Q: What does r2SCAN+U give for orthorhombic Ca1 O4 Si1 V1 in Imma, No. 74?
A: The cell volume V (28 atoms) is 307.2 Å³.

Q: What does MACE-MPA-0+D3(BJ) (machine-learned potential) give for triclinic Au1 I7 Pb2 in P-1, No. 2?
A: The cell volume V is 389.1 Å³ and the number of formula units Z is 1.

Q: What does r2SCAN give for Sc3C2S2 in C2/m?
A: The cell volume V is 212.8 Å³, the number of atoms in the cell is 14 and the volume per atom is 15.20 Å³.

Task: estimate the LAK result for hexagonal F1 Te1 Y1 in P-6m2, No. 187.
Answer: cell volume V 65.48 Å³ and number of atoms in the cell 3

Task: estimate the PBEsol result for tetragonal As1 Pt1 Sr1 in I41md, No. 109.
Answer: cell volume V 271.9 Å³, number of atoms in the cell 12 and volume per atom 22.65 Å³

Task: estimate the PBEsol result for rhombohedral Al1 Bi1 O3 in R-3c, No. 167.
Answer: cell volume V (hexagonal axes) 321.7 Å³ and number of atoms in the cell 30

Task: estimate the optB88-vdW result for tetragonal Sb1 Y1 Zr1 in P4/nmm, No. 129.
Answer: cell volume V (6 atoms) 152.4 Å³

Q: What does r2SCAN+D4 give for rhombohedral Bi2 S1 Sb2 Se2 in R-3m, No. 166?
A: The cell volume V (hexagonal axes) is 618.0 Å³, the number of atoms in the cell is 21 and the volume per atom is 29.43 Å³.

Q: What does PET-OMat-S (machine-learned potential) give for rhombohedral C2 Cr1 Li1 O6 in R32, No. 155?
A: The cell volume V (hexagonal axes) is 306.6 Å³ and the number of formula units Z is 3.

Q: What does r2SCAN give for tetragonal Bi1 F6 K1 in P42/mcm, No. 132?
A: The cell volume V (Z = 2) is 280.8 Å³.

Task: estimate the PBEsol result for orthorhombic Al2 Ni8 P1 in Immm, No. 71.
Answer: cell volume V (22 atoms) 244.8 Å³

Q: What does PBE give for layered perovskite Sr2RuO4 in I4/mmm?
A: The cell volume V is 193.9 Å³ and the number of formula units Z is 2.